BaSrZrPbO6 in F-43m / SevenNet-l3i5 (machine-learned potential) / unit-cell volume (40 atoms): 622.6 Å³
Ti(CO3)2 in P21/c / r²SCAN / unit-cell volume: 209.2 Å³ / number of formula units Z: 2
KLi2NiO2 in I4/mmm / PET-OMat-S (machine-learned potential) / unit-cell volume (Z = 2): 159.0 Å³
MgHg2S3 in Imm2 / HSE06 / unit-cell volume: 297.4 Å³ / number of formula units Z: 2